In₂AlN₃ [No. 36], Mgᵢ defect / DFT-r2SCAN (remark: may include the filling of a band) / binding energy of one added Mg atom: -3.09 eV / voltage for one added Mg atom: -1.54 V